According to r2SCAN, the tetragonal Ba₃Sc₂O₆ (001) surface (space group I4/mmm, No. 139) has a surface semilocal ionisation energy of 4.02 eV and a surface semilocal electron affinity of 1.61 eV.